DFT-PBEsol run on Sr2Al7Si in P-4m2 finished: density of states within about 0.4 eV of the Fermi level = 0.320 states/eV per atom